1. ordered Cd0.25Zn0.75S (P-43m), evaluated at temperature T = 300 K: r2SCAN lattice thermal conductivity (kL) 15 W/(m K), κL (isotopically pure) 16 W/(m K), lattice thermal conductivity including grain-boundary scattering (100 nm grains) 5.6 W/(m K), thermal diffusivity α (lattice only) 8.3 mm²/s, heat capacity at constant volume (Cv) 1.80 MJ/(m³ K), heat-capacity-weighted anharmonic phonon linewidth as a percentage of frequency 1.5
2. ZrTaN (P4/nmm): r2SCAN unscreened Drude plasma energy 5.26 eV, lowest bare plasma energy over all polarisations 4.57 eV, Q_LSP (−ε′/ε″) at 633 nm 0.31, opaque-surface solar absorptance α_sol 41 %, luminous transmittance of a 10 nm thick film 31 %, avg. Im ε_inter for λ from 800 to 2500 nm 27
3. CsK2AuO2 (Pnma): HSE06 calculated direct band gap 3.47 eV, calculated electronic band gap Eg with SOC included 3.29 eV, calculated spin-orbit-corrected direct band-gap energy 3.36 eV
4. CuAgHgGeS4 (I-4): LDA transverse wave speed cT in a polycrystalline solid 2.007 km s⁻¹, Debye temperature from elastic wave velocities 246.8 K
5. SrMgZn (P-6m2), Cu substituting for Zn, 1 in 12: r2SCAN unit-cell edge length a 4.840 angstrom, c-axis lattice parameter 4.273 angstrom, average distance from the dopant site to its 3 nearest neighbors 2.808 angstrom, relative change in volume per atom -1.407 %
6. a-IZO (In:Zn = 87:13): r2SCAN+rVV10 (remark: a learned potential made the glass) harmonic cV at 500 K 0.423 J/g·K, harmonic cV at 600 K 0.434 J/g·K
7. Hf2Ru5B2Sb (P4/mbm): r2SCAN cell volume per atom 14 Å³ per atom
8. ordered HgSe0.5S0.5 (P3m1): r2SCAN+rVV10 opaque-surface solar absorptance α_sol 73 %, luminous transmittance of a 10 nm thick film 59 %, width of the hyperbolic frequency range 0.00 eV, avg. Im ε_inter for λ from 800 to 2500 nm 3.3
9. tetragonal FeS(0 0 1) surface, S-terminated, with 2 Fe beneath, from the bulk band edges: r2SCAN+rVV10 CBM depth below vacuum 4.7 eV
10. VO2 (P21/c), bands: r2scan, kelvin: 600: r2SCAN+DMFT on the frontier bands at 600 K instantaneous on-site magnetic moment along a single axis from dynamical mean-field theory applied to the frontier bands 1 μ_B
11. Ta5GaP2 (I4/mcm): r2SCAN ε1 at 633 nm 0.98, imaginary relative permittivity (2nk) at 633 nm 23
12. ordered In0.8Ga0.2P0.8As0.2 (R3m): PBEsol cell volume per atom 25 Å³ per atom